Computed values

SrIrO3 in Cmcm
functional: GGA-PBEsol
net moment: 0.11 μB/formula unit